MgAgAl (space group No. 38) | r²SCAN | integrated solar absorptance A_sol of an optically flat surface: 24 % | −ε1/ε2 at 300 nm: 1.71 | reflectivity R(λ = 300 nm): 73 % | visible light transmittance of a film 10 nm thick: 16 % | absolute reflectance anisotropy between polarizations at 300 nm: 5 points | intermediate-to-maximum principal plasma frequency ratio: 0.96
YNi2Zn (space group No. 225) | r²SCAN | integrated solar absorptance A_sol of an optically flat surface: 33 % | −ε1/ε2 at 633 nm: 0.31 | reflectivity R(λ = 633 nm): 56 % | visible light transmittance of a film 10 nm thick: 27 % | absolute reflectance anisotropy between polarizations at 633 nm: 0 points | mean interband contribution to Im ε between 800 and 2500 nm: 19.7
Pd2ZnAl (space group No. 225) | r²SCAN | integrated solar absorptance A_sol of an optically flat surface: 23 % | −ε1/ε2 at 633 nm: 2.84 | reflectivity R(λ = 633 nm): 82 % | visible light transmittance of a film 10 nm thick: 61 % | absolute reflectance anisotropy between polarizations at 633 nm: 0 points | intermediate-to-maximum principal plasma frequency ratio: 1
Zr2SeS2 (space group No. 9) | r²SCAN | integrated solar absorptance A_sol of an optically flat surface: 53 % | visible light transmittance of a film 200 nm thick: 0.0 %
Na2Au (space group No. 62) | r²SCAN | integrated solar absorptance A_sol of an optically flat surface: 34 % | −ε1/ε2 at 633 nm: 1.58 | reflectivity R(λ = 633 nm): 71 % | visible light transmittance of a film 10 nm thick: 65 %
Nb8C7 (space group No. 225) | r²SCAN | integrated solar absorptance A_sol of an optically flat surface: 42 % | −ε1/ε2 at 633 nm: 0.00 | reflectivity R(λ = 633 nm): 51 % | visible light transmittance of a film 10 nm thick: 22 % | absolute reflectance anisotropy between polarizations at 633 nm: 0 points | intermediate-to-maximum principal plasma frequency ratio: 1
BiThN (space group No. 129) | r²SCAN+rVV10 | integrated solar absorptance A_sol of an optically flat surface: 40 % | −ε1/ε2 at 633 nm: 0.00 | reflectivity R(λ = 633 nm): 60 %
BaZn2Ge2 (space group No. 139) | r²SCAN | integrated solar absorptance A_sol of an optically flat surface: 47 % | −ε1/ε2 at 532 nm: 0.00 | reflectivity R(λ = 532 nm): 51 % | visible light transmittance of a film 10 nm thick: 20 % | absolute reflectance anisotropy between polarizations at 532 nm: 6 points
Ru2AuAl3 (space group No. 123) | r²SCAN | integrated solar absorptance A_sol of an optically flat surface: 45 % | −ε1/ε2 at 300 nm: 0.00 | reflectivity R(λ = 300 nm): 38 % | visible light transmittance of a film 10 nm thick: 30 % | absolute reflectance anisotropy between polarizations at 300 nm: 1 points | intermediate-to-maximum principal plasma frequency ratio: 1
BaCd2 (space group No. 74) | r²SCAN+rVV10 | integrated solar absorptance A_sol of an optically flat surface: 38 % | −ε1/ε2 at 800 nm: 0.25
SrCa3Pt (space group Amm2) | r²SCAN | integrated solar absorptance A_sol of an optically flat surface: 35 % | −ε1/ε2 at 633 nm: 1.24 | reflectivity R(λ = 633 nm): 68 % | visible light transmittance of a film 10 nm thick: 58 % | absolute reflectance anisotropy between polarizations at 633 nm: 5 points | intermediate-to-maximum principal plasma frequency ratio: 0.93
Ti2FeC (space group No. 107), wavelength: 450, thickness: 10 | GGA-PBE | integrated solar absorptance A_sol of an optically flat surface: 39 % | visible light transmittance of a film 10 nm thick: 14 % | width of the photon-energy interval showing hyperbolic behaviour: 0.00 eV | absolute reflectance anisotropy between polarizations at 450 nm: 10 points
Zr3InC (space group No. 221) | r²SCAN | integrated solar absorptance A_sol of an optically flat surface: 50 % | −ε1/ε2 at 450 nm: 0.16 | reflectivity R(λ = 450 nm): 62 % | absolute reflectance anisotropy between polarizations at 450 nm: 0 points
YMgPd2 (space group No. 225) | r²SCAN | integrated solar absorptance A_sol of an optically flat surface: 28 % | −ε1/ε2 at 633 nm: 0.98 | reflectivity R(λ = 633 nm): 58 % | visible light transmittance of a film 10 nm thick: 53 % | absolute reflectance anisotropy between polarizations at 633 nm: 0 points | intermediate-to-maximum principal plasma frequency ratio: 1
TiPd3In2 (space group No. 164) | r²SCAN | integrated solar absorptance A_sol of an optically flat surface: 43 % | −ε1/ε2 at 633 nm: 0.37 | reflectivity R(λ = 633 nm): 65 % | visible light transmittance of a film 10 nm thick: 27 % | absolute reflectance anisotropy between polarizations at 633 nm: 7 points | intermediate-to-maximum principal plasma frequency ratio: 0.77
Ca4MgTl5 (space group No. 123) | r²SCAN | integrated solar absorptance A_sol of an optically flat surface: 24 % | −ε1/ε2 at 555 nm: 1.31 | reflectivity R(λ = 555 nm): 68 % | visible light transmittance of a film 10 nm thick: 49 % | absolute reflectance anisotropy between polarizations at 555 nm: 1 points | intermediate-to-maximum principal plasma frequency ratio: 1
Tl2PbZr2S4 (space group No. 164) | r²SCAN+rVV10 | integrated solar absorptance A_sol of an optically flat surface: 46 % | −ε1/ε2 at 633 nm: 0.42 | reflectivity R(λ = 633 nm): 46 % | visible light transmittance of a film 10 nm thick: 55 % | absolute reflectance anisotropy between polarizations at 633 nm: 42 points
SrNiIn4 (space group No. 63) | r²SCAN+rVV10 | integrated solar absorptance A_sol of an optically flat surface: 31 % | −ε1/ε2 at 1064 nm: 0.39 | reflectivity R(λ = 1064 nm): 72 % | visible light transmittance of a film 10 nm thick: 22 % | absolute reflectance anisotropy between polarizations at 1064 nm: 11 points | intermediate-to-maximum principal plasma frequency ratio: 0.79
ScGe2 (space group No. 63) | r²SCAN | integrated solar absorptance A_sol of an optically flat surface: 37 % | −ε1/ε2 at 555 nm: 0.24 | reflectivity R(λ = 555 nm): 58 % | visible light transmittance of a film 10 nm thick: 26 % | absolute reflectance anisotropy between polarizations at 555 nm: 11 points
TlBa2TeO6 (space group No. 148) | r²SCAN | integrated solar absorptance A_sol of an optically flat surface: 80 % | visible light transmittance of a film 200 nm thick: 30 %
YNi2Ge2 (space group I4/mmm) | r²SCAN+rVV10 | integrated solar absorptance A_sol of an optically flat surface: 44 % | −ε1/ε2 at 633 nm: 0.00 | reflectivity R(λ = 633 nm): 41 %
AuGa (space group No. 62) | r²SCAN | integrated solar absorptance A_sol of an optically flat surface: 27 % | −ε1/ε2 at 633 nm: 0.63 | reflectivity R(λ = 633 nm): 74 % | visible light transmittance of a film 10 nm thick: 13 % | absolute reflectance anisotropy between polarizations at 633 nm: 10 points | mean interband contribution to Im ε between 800 and 2500 nm: 47.1
Mg2Cd (space group I4/mmm) | r²SCAN | integrated solar absorptance A_sol of an optically flat surface: 12 % | −ε1/ε2 at 633 nm: 2.66 | reflectivity R(λ = 633 nm): 89 % | visible light transmittance of a film 10 nm thick: 21 % | absolute reflectance anisotropy between polarizations at 633 nm: 3 points | intermediate-to-maximum principal plasma frequency ratio: 0.95
Cu3Au-type PtCu3 | r²SCAN | integrated solar absorptance A_sol of an optically flat surface: 33 % | −ε1/ε2 at 532 nm: 0.53 | reflectivity R(λ = 532 nm): 61 % | visible light transmittance of a film 10 nm thick: 26 % | absolute reflectance anisotropy between polarizations at 532 nm: 0 points